Crystal; Symmetry; Theory; Result
Sr2PbSnO6; P4/mmm; PBEsol; "volume of the conventional unit cell (10 atoms) 142.8 Å³; volume per atom 14.28 Å³"
YNi2Al; R-3m; r2SCAN; unit cell volume (hexagonal axes, Z = 3) 200.4 Å³
B11 TiCu; -; EAM (force field); cell volume (4 atoms) 59.39 Å³
AuAl3; Fm-3m; PBE+D3(BJ); unit-cell volume (Z = 4) 263.7 Å³
C11H12ClN3O; P-1; r²SCAN+rVV10; "unit cell volume 516.9 Å³; number of formula units Z 2"
AgInO(AsO4); Pnma; r²SCAN+rVV10; cell volume V (Z = 4) 432.3 Å³
V2PdN; P63/mmc; PBEsol; "unit cell volume 90.59 Å³; number of atoms in the cell 8"
B6P; R-3m; CHGNet 0.3.0 (machine-learned potential); "cell volume (hexagonal axes) 369.0 Å³; number of atoms in the cell 42"
HfSiCSn; P3m1; SevenNet-l3i5 (machine-learned potential); "unit cell volume 77.37 Å³; number of atoms in the cell 4"
Nb4Ru5Ir4; I4/m; r2SCAN; "unit cell volume 390.0 Å³; number of formula units Z 2; volume per atom 15.00 Å³"
CsCrN2; Fd-3m; r2SCAN; cell volume V (32 atoms) 550.4 Å³
BiAsO3; P21; r²SCAN+D4; "cell volume 152.4 Å³; number of atoms in the cell 10"
Ti3Au4Al2; P-3m1; r2SCAN; conventional cell volume (9 atoms) 149.4 Å³
BeAl6O10; P21/c; revTPSS; unit-cell volume (136 atoms) 1194 Å³
BaCo(SeO3)2; C2/c; r²SCAN+U; unit cell volume (Z = 4) 662.0 Å³
PbHg3ZnTe5; R3m; SOGGA11; unit cell volume (hexagonal axes, 30 atoms) 1183 Å³